Computed values

Compound, Method, Band offset VBM(CaHfO3) − VBM(La0.5Bi0.5ScO3) [eV], Calculated energy gap of CaHfO3 [eV], Calculated energy gap of La0.5Bi0.5ScO3 [eV]
CaHfO3/LaxBi1−xScO3 (x = 0.5) on CaZr0.75Hf0.25O3(001), a dielectric-dependent hybrid + spin-orbit coupling, -1.288, 6.676, 3.824